Simulation summary

## Ag7Cu2 in C2/m
r²SCAN results
average distance between Cu and its 11 nearest neighbours: 2.694 Å